Computed values

Within r²SCAN+rVV10, Ba3P14(011) (P21/c) covered by NbN(10-10) (P-6m2) (remark: this method failed a lab check: work of separation) is found to have a work of separation of 0.51 J/m².
Within r²SCAN+rVV10, AlSb(110) (F-43m) covered by Ba2CaWO6(112) (I4/m) is found to have a work of separation of 1.14 J/m², a shortest distance across of 1.75 Å and an interface dipole of -1.20 eV.
P63/mmc Ti2AlN(0001) on Fm-3m SnF3(111) was studied in r²SCAN+rVV10 (remark: this method failed a lab check: work of separation), where its work of separation equals 3.79 J/m².
Within r²SCAN+rVV10, P4/mmm BaNb4O6(001) on Pa-3 RuTe2(100) (remark: this method failed a lab check: work of separation) is found to have a work of separation of 0.86 J/m².
HfPdSn(110) (F-43m) covered by InSb(110) (F-43m) was studied in r²SCAN+rVV10, where its work of separation equals 2.17 J/m², its shortest distance across equals 2.68 Å and its interface dipole equals -0.37 eV.
ZnO(10-10) (P63mc) covered by Al(100) (Fm-3m) was studied in r²SCAN+rVV10 (remark: this method failed a lab check: work of separation), where its work of separation equals 1.88 J/m².
ThIr5(10-10) (P6/mmm) covered by Ba2Nb5O9(001) (P4/mmm) was studied in r²SCAN+rVV10, where its work of separation equals 2.35 J/m², its shortest distance across equals 2.09 Å and its contact potential equals -0.561 eV.
Within r²SCAN+rVV10, Pd7Se2(100) (P21/c) covered by MoO2(010) (P21/c) is found to have a work of separation of 1.08 J/m², a shortest distance across of 2.08 Å and a contact potential of -0.274 eV.
Within r²SCAN+rVV10, P4mm BaTiO3(100) on P4/nmm ThOSe(001) is found to have a work of separation of 0.690 J/m², a shortest distance across of 2.77 Å and an interface dipole of 0.860 eV.
Within r²SCAN+rVV10, BiVO4(010) (C2/c) covered by TeO3(01-12) (R-3c) is found to have a work of separation of 1.97 J/m², a shortest distance across of 1.94 Å and an interface dipole of 2.01 eV.
TiN(100) (Fm-3m) covered by CrB(010) (Cmcm), lattice match 2 was studied in r²SCAN+rVV10, where its work of separation equals 2.51 J/m², its shortest distance across equals 2.12 Å and its contact potential equals 1.21 eV.
Within r²SCAN+rVV10, PtS2(0001) (P-3m1) covered by Cs2PtCl6(111) (Fm-3m) is found to have a work of separation of 0.28 J/m², a shortest distance across of 3.62 Å and an interface dipole of -0.40 eV.
BaSnO3(110) (Pm-3m) covered by Li2O(111) (Fm-3m) was studied in r²SCAN+rVV10, where its work of separation equals 0.586 J/m², its shortest distance across equals 1.88 Å and its interface dipole equals -0.675 eV.
Cu2MgSiS4(010) (Pmn21) covered by Nd2O2Se(01-11) (P-3m1) was studied in r²SCAN+rVV10, where its work of separation equals 0.474 J/m², its shortest distance across equals 2.55 Å and its interface dipole equals -0.690 eV.
PbTiO3(100) (Pm-3m) covered by WSi2(001) (I4/mmm) was studied in r²SCAN+rVV10 (remark: this method failed a lab check: work of separation), where its work of separation equals 1.92 J/m².
Within r²SCAN+rVV10, TaON(100) (P21/c) covered by ZrO2(100) (Pca21) is found to have a work of separation of 3.08 J/m², a shortest distance across of 2.05 Å and an interface dipole of -0.637 eV.
KErS2(10-14) (R-3m) covered by Ba4Sb2O(001) (I4/mmm) was studied in r²SCAN+rVV10, where its work of separation equals 0.45 J/m², its shortest distance across equals 3.10 Å and its interface dipole equals -0.19 eV.
LaYO3(001) (Pnma) covered by MoSi2(101) (I4/mmm) was studied in r²SCAN+rVV10 (remark: this method failed a lab check: work of separation), where its work of separation equals 1.78 J/m².
TaAs2(100) (C2/m) covered by PtIn2(111) (Fm-3m) was studied in r²SCAN+rVV10, where its work of separation equals 1.60 J/m², its shortest distance across equals 2.66 Å and its contact potential equals -0.719 eV.
Within r²SCAN+rVV10, Ra(110) (Im-3m) covered by TaNi2(112) (I4/mmm) is found to have a work of separation of 2.36 J/m², a shortest distance across of 3.16 Å and a contact potential of 2.08 eV.
Ni3Ge(100) (Pm-3m) covered by MgAg(100) (Pm-3m) was studied in r²SCAN+rVV10, where its work of separation equals 3.11 J/m², its shortest distance across equals 2.36 Å and its contact potential equals -1.62 eV.
Within r²SCAN+rVV10, YbIn(111) (Pm-3m) covered by Al(111) (Fm-3m), lattice match 3 is found to have a work of separation of 1.82 J/m², a shortest distance across of 2.77 Å and a contact potential of -0.0703 eV.
Within r²SCAN+rVV10, NbRh3(100) (Pm-3m) covered by NiAl(110) (Pm-3m) is found to have a work of separation of 4.26 J/m², a shortest distance across of 2.45 Å and a contact potential of 0.197 eV.
YbPd(110) (Pm-3m) covered by V8N(100) (P42/mnm) was studied in r²SCAN+rVV10, where its work of separation equals 3.24 J/m², its shortest distance across equals 2.58 Å and its contact potential equals 1.67 eV.
Fm-3m Co2MnSi(110) on Fm-3m BaO(100) was studied in r²SCAN+rVV10 (remark: this method failed a lab check: work of separation), where its work of separation equals 0.929 J/m².
LaInO3(110) (Pnma) covered by InN(10-10) (P63mc) was studied in r²SCAN+rVV10, where its work of separation equals 1.81 J/m², its shortest distance across equals 2.08 Å and its interface dipole equals 0.473 eV.
RuAl2(111) (Fddd) covered by TiGe2(010) (Fddd) was studied in r²SCAN+rVV10 (remark: this method failed a lab check: work of separation), where its work of separation equals 2.35 J/m².
Within r²SCAN+rVV10, I4/mcm Ta2B(101) on P-3m1 BaMg2Sb2(10-11) (remark: this method failed a lab check: work of separation) is found to have a work of separation of 1.99 J/m².
a film of Re(0001) on Y2SiO5(−111) was studied in r²SCAN+rVV10 (remark: this method failed a lab check: a work of adhesion's change between two substrates), where its work of separation equals 1.30 J/m², its work of adhesion (at most twice the metal's surface energy) equals 1.30 J/m² and its contact angle equals 127 degrees.
NaBr(110) (Fm-3m) covered by MnSb(10-10) (P63/mmc) was studied in r²SCAN+rVV10 (remark: this method failed a lab check: work of separation), where its work of separation equals 0.475 J/m².
ZrO2(210) (Pca21) covered by HoMg(110) (Pm-3m) was studied in r²SCAN+rVV10 (remark: this method failed a lab check: work of separation), where its work of separation equals 1.87 J/m².
KrF2(112) (I4/mmm) covered by Al2O3(100) (C2/m) was studied in r²SCAN+rVV10, where its work of separation equals 0.27 J/m², its shortest distance across equals 1.98 Å and its interface dipole equals 0.18 eV.